DFT results

Calculations on Bi₅InCa₂ (I4/mmm, No. 139) with r2SCAN meta-GGA yield a lowest optical phonon at the zone centre (negative if imaginary) of 30.05 cm⁻¹.

Calculations on SnMnRb₂S₄ (I-4, No. 82) with r2SCAN+rVV10 yield a distance to the next valence band of its spin of 0.62 eV.

With r2SCAN+U, we obtain for NiMgBi₂O₆ (P2₁/c, No. 14) (remark: has imaginary modes; without LO-TO splitting) a highest zone-center phonon frequency of 532 cm⁻¹.

With r2SCAN meta-GGA, we obtain for chalcopyrite SnMgAs₂ (I-42d, No. 122) a formation energy of -0.41 eV per atom.

With r2SCAN meta-GGA, we obtain for YAu6Ga (C2/m) a permittivity at 633 nm (ε1) of -14 and a permittivity at 633 nm (ε2) of 20.

With r2SCAN with HSE06 band edges, we obtain for the point defect Cl_Se in RhSbSe (P2₁3, No. 198) (remark: further charges may be stable) a transition level above valence band (+1/0) of 1.14 eV and a transition level below conduction band (+1/0) of 0.05 eV.

Calculations on Ga₆PtCuPd₈Ce₄ (I-42m, No. 121) with PET-OMat-S (machine-learned potential) yield a transverse speed of sound in a polycrystal of 1.448 km/s and an elastic Debye temperature of 182.9 K.

With r2SCAN meta-GGA, we obtain for Mn₃YB₂ (P6/mmm, No. 191) a nearest neighbours (Mn–B) of 2.17 Å and a nearest neighbours (Y–B) of 3.02 Å.

With r2SCAN meta-GGA, we obtain for MnLiKSe₂ (I-4m2, No. 119) an energy above hull of 0.0 meV/atom, a cohesive energy of 3.44 eV/atom and a density of 3.56 g/cm³.

Calculations on Zr3Ti2Mn3 (C2) with r2SCAN meta-GGA yield a volume of 18.4 Å³ per atom.

Calculations on Cu3HfO5 (P21/c) with r2SCAN meta-GGA yield a theoretical least direct gap of 1.01 eV.

With r2SCAN meta-GGA, we obtain for AlGaHf (Imma, No. 74) a formation energy of -0.49 eV per atom.